r2SCAN+rVV10 run on monolayer WS2 on Pt(110) finished: rigid work of separation = 1.65 J/m2, height of the monolayer above the substrate surface = 2.19 Å, WF of the contact = 5.41 eV, vacuum-level shift ΔE_vac upon sheet adsorption = -0.625 eV
r2SCAN+rVV10 run on ML SnS on a V(100) electrode (remark: the sheet didn't stay whole) finished: rigid work of separation = 5.18 J/m2, WF of the contact = 3.97 eV, vacuum-level shift ΔE_vac upon sheet adsorption = 0.431 eV